{"formula": "InGa3Al", "sg": "C2/m", "xc": "DFT-r2SCAN", "principal component of the electric field gradient at the indium site [×10²¹ V/m²]": 6.00, "EFG asymmetry parameter η at the In site": 0.71, "modulus of the indium nuclear quadrupole coupling e²Qq/h [MHz]": 112, "highest pure quadrupole resonance frequency of indium [MHz]": 17.9, "principal component of the electric field gradient at the aluminum site [×10²¹ V/m²]": -1.35, "EFG asymmetry parameter η at the Al site": 0.07}